1. PaGa (Cmcm): r²SCAN net magnetic moment μ 0.00 μB per atom
2. Gd₂SnS₅ (Pbam): r2SCAN+rVV10 net magnetic moment μ 0.00 μB per atom
3. β-cristobalite silicon dioxide (Fd3̄m): HSE net magnetic moment μ 0.00 μB per atom
4. PmHg₇ (Fm3̄m): r²SCAN (remark: 4f moments left out) net magnetic moment μ 0.00 μB per atom